Simulation summary

formula; symmetry; system; functional; remark; result
Al₃Mg₉Sr; C2/m; -; DFT-r2SCAN; -; "shear elastic modulus 29 GPa; E 71 GPa"
F₁₀Mg₃Sr₂; C2/m; -; DFT-HSE06; -; theoretical energy gap 9.21 eV
O₈SiZr₃; I4̄2m; Si self-interstitial, at the chemical potential limit most favorable to the defect; r²SCAN with HSE06 band edges; further charges may be stable; "energy of formation for net charge +4 with the electron chemical potential at the VBM -11.05 eV; energy of formation for net charge +3 with the electron chemical potential at the VBM -6.17 eV; energy of formation for net charge +2 with the electron chemical potential at the VBM -2.42 eV; energy of formation for net charge +1 with the electron chemical potential at the VBM 2.44 eV; energy of formation for net charge 0 with the electron chemical potential at the VBM 6.66 eV"
fcc potassium; -; -; DFT-r2SCAN; -; "interband ε2 at 0.5 eV 0.00; interband ε2 at 0.75 eV 0.00; interband ε2 at 1 eV 0.00; interband ε2 at 1.25 eV 0.01; interband ε2 at 1.5 eV 0.02; interband ε2 at 2 eV 0.04"